First-principles data

r2SCAN+U gives Na4Ti2Ta2O11 (space group R-3m) a cell volume V (hexagonal axes) of 741.0 Å³ and a number of atoms in the cell of 57.
r2SCAN meta-GGA gives cubic ScMgNi4 (space group F-43m) a cell volume V (24 atoms) of 313.0 Å³.
PET-OMAD-S (machine-learned potential) predicts that monoclinic BaSrSn2Te4 (space group P2/m) has a cell volume V of 283.1 Å³ and a number of formula units Z of 1.
GGA-PBEsol predicts that tetragonal MgYPt2 (space group P4/mmm) has a cell volume V (4 atoms) of 72.59 Å³ and a volume per atom of 18.15 Å³.
MACE-MPA-0 (machine-learned potential) gives monoclinic SnSiO4 (space group P2) a cell volume V of 266.3 Å³, a number of formula units Z of 3 and a volume per atom of 14.79 Å³.
HISS predicts that monoclinic ZnCdGa4O8 (space group C2/m) has a cell volume V of 297.3 Å³ and a number of formula units Z of 2.
GGA-PBEsol gives rhombohedral ScMnFeCo3 (space group R3m) a cell volume V (hexagonal axes, 18 atoms) of 224.9 Å³ and a volume per atom of 12.50 Å³.
SevenNet-l3i5 (machine-learned potential) gives orthorhombic CaLaNi2Si4 (space group Amm2) a cell volume V (16 atoms) of 280.5 Å³.
r2SCAN meta-GGA predicts that monoclinic GaAl3N4 (space group Pm) has a cell volume V of 85.18 Å³ and a number of formula units Z of 1.
r2SCAN+rVV10 gives orthorhombic CTe2 (space group Cmce) a cell volume V (Z = 4) of 400.6 Å³.
HSE06 hybrid DFT predicts that In4N3P (space group P3m1) has a cell volume V (Z = 1) of 141.3 Å³.
PET-OMat-S (machine-learned potential) predicts that Sc4BiTe3 (space group I4/mmm) has a cell volume V (Z = 2) of 417.4 Å³.
r2SCAN meta-GGA gives monoclinic ordered ZnGa2Se2.5S1.5 (space group Cm) a cell volume V (28 atoms) of 639.0 Å³ and a volume per atom of 22.82 Å³.
r2SCAN meta-GGA predicts that orthorhombic Na3VO4 (space group Pmn2_1) has a cell volume V (16 atoms) of 235.0 Å³.
PET-OMat-S (machine-learned potential) predicts that CrPt3As2 (space group Ibam) (remark: not the ground state) has a cell volume V of 391.1 Å³ and a number of atoms in the cell of 24.
HSE06 hybrid DFT predicts that tetragonal Cs2SnBr4I2 (space group I4/mmm) has a cell volume V (18 atoms) of 750.2 Å³.
r2SCAN meta-GGA predicts that CaRhAlSi2 (space group I-4m2) has a cell volume V (Z = 2) of 169.4 Å³.
DFT-LDA gives GaAlO3 (space group R3) a cell volume V (hexagonal axes, 30 atoms) of 279.3 Å³.
GGA-PBEsol gives rhombohedral KN3 (space group R-3m) a cell volume V (hexagonal axes, Z = 3) of 240.1 Å³.
GGA-PBE predicts that hexagonal Ti6AlSiC4 (space group P-6m2) has a cell volume V (Z = 1) of 149.1 Å³.
r2SCAN meta-GGA predicts that orthorhombic TaTiSi (space group Cmcm) has a cell volume V (Z = 4) of 189.3 Å³ and a volume per atom of 15.78 Å³.
HSE06 hybrid DFT predicts that monoclinic TaIr2 (space group P2/m) has a cell volume V of 90.50 Å³, a number of atoms in the cell of 6 and a volume per atom of 15.08 Å³.
WC gives cubic NiAgAs (space group F-43m) a cell volume V of 192.8 Å³ and a number of atoms in the cell of 12.
r2SCAN meta-GGA predicts that orthorhombic NiPt5Cu (space group Amm2) has a cell volume V of 398.4 Å³, a number of formula units Z of 4 and a volume per atom of 14.23 Å³.